First-principles data

compound & symmetry & case & method & azimuthally averaged tensile surface stress [N/m] \\
\hline
WRu6Al5 & Cmmm & (001) surface, ending in half a plane of Al over 3 Ru & DFT-r2SCAN & 1.3 \\
hexagonal close-packed Mg(0001) surface & - & top layer Mg, then Mg & DFT-r2SCAN & 0.8 \\
cubic AlCoMn$_2$(1 1 0) surface & F$\bar{4}$3m & top layer AlCoMn2, then AlCoMn2 & DFT-r2SCAN & 0.3 \\
monoclinic RhCuSr$_3$O$_6$(1 1 $\bar{1}$) surface & C2/c & top layer Sr, then Sr and 2 O & DFT-r2SCAN & 1.0 \\